Calculated properties

Q: What does r²SCAN give for neutral V_Si in Ba5Si2As (I4/mcm) (silicon-rich environment) (remark: Another defect let the crystal relax to a form that is 6 meV per atom lower, so the crystal is unstable at 0 K, and these numbers are for the undistorted form)?
A: The E_form is 2.0 eV.

Q: What does r²SCAN+U give for a neutral O vacancy in Na2Ba2FeTi3Si4O18 (P1) (O-rich)?
A: The E_form is 4.3 eV.

Q: What does r²SCAN give for neutral V_O in Rh2O3(II)-type indium oxide (O-rich chemical potential, lattice site 4c, frac. coords. [0, 0.96, 0.25])?
A: The E_form is 3.7 eV.

Q: What does r²SCAN give for neutral V_Ca in CaRhIn (Pnma) (calcium-rich environment)?
A: The E_form is 2.9 eV.

Task: estimate the r²SCAN result for neutral V_Se in BiRhSe (P2_13) (selenium-rich environment).
Answer: E_form 3.1 eV

Q: What does HSE06 give for a neutral Al-on-Ge antisite in GeAl2O4 (Ama2) (42-atom cell, from the pure elements)?
A: The E_form is -1.4 eV.

Task: estimate the SevenNet-0 (machine-learned potential) result for a neutral F interstitial in InGaAlSb3 (P3m1) (36-atom cell, from the pure elements).
Answer: E_form -3.1 eV

Task: estimate the r²SCAN+rVV10 result for neutral V_S in ordered MoSe1.5S0.5 (P-6m2) (sulfur-rich environment).
Answer: E_form 3.5 eV

Task: estimate the r²SCAN result for neutral V_Hf in zircon-type hafnium silicate (hafnium-rich environment).
Answer: E_form 20.2 eV

Q: What does r²SCAN give for neutral V_Ru in Ti3RuCu2 (P4/mmm) (24-atom host supercell, chemical potentials taken from the elemental phases)?
A: The E_form is 3.0 eV.

Q: What does r²SCAN+rVV10 give for neutral V_C in C4H4O2N2 (P-1) (2i, frac. coords. 0.25 0.93 0.19, μ_C at the C-rich limit)?
A: The E_form is -0.1 eV.

Q: What does vdW-DF3-opt1 give for a neutral Au-on-Ca antisite in CaAuAl (P31m) (27-atom cell, from the pure elements) (remark: doubtful: it includes the strain energy of another functional's geometry)?
A: The E_form is 1.5 eV.

Task: estimate the r²SCAN result for neutral V_Pt in Fe3PtNi4 (I4/mmm) (32-atom host supercell, chemical potentials taken from the elemental phases).
Answer: E_form 2.8 eV

Q: What does HSE06 give for neutral V_W (site 1 of 3) in TaW6Al (P4/mmm) (32-atom host supercell, chemical potentials taken from the elemental phases) (remark: doubtful: it includes the strain energy of another functional's geometry)?
A: The E_form is 2.7 eV.

Q: What does r²SCAN give for a neutral Si vacancy in ScCu6Si2 (P4/mmm) (36-atom cell, from the pure elements)?
A: The E_form is 1.7 eV.

Q: What does r²SCAN give for neutral V_O in Pb2Be8AlTaO14 (Pmc2_1) (oxygen-rich environment)?
A: The E_form is 6.8 eV.

Task: estimate the r²SCAN+D3(BJ)-ATM result for neutral V_O (site 4 of 4) in α-potassium lutetium tungstate (24-atom host supercell, chemical potentials taken from the elemental phases).
Answer: E_form 6.0 eV

Task: estimate the PET-MAD-S 1.6 (machine-learned potential) result for neutral V_Sc (site 1 of 2) in Sc2HfTaC4 (P2/m) (32-atom host supercell, chemical potentials taken from the elemental phases).
Answer: E_form 8.5 eV

Task: estimate the HSE06 result for neutral V_S (site 3 of 4) in ordered CdS0.5Te0.5 (R3m) (48-atom host supercell, chemical potentials taken from the elemental phases) (remark: doubtful: it includes the strain energy of another functional's geometry).
Answer: E_form 2.9 eV

Task: estimate the r²SCAN result for a neutral Pd interstitial in PdSbF6 (Fm-3m) (32-atom cell, from the pure elements).
Answer: E_form 2.8 eV

Q: What does r²SCAN give for neutral V_P in TiCoP (Pnma) (phosphorus-rich environment)?
A: The E_form is 5.0 eV.

Task: estimate the r²SCAN+D3(BJ) result for neutral V_Ru in Nb2RuSi2 (C2/m) (30-atom host supercell, chemical potentials taken from the elemental phases).
Answer: E_form 3.6 eV

Q: What does r²SCAN give for a neutral N vacancy in TaMo35N19 (Cm) (N-rich)?
A: The E_form is 0.4 eV.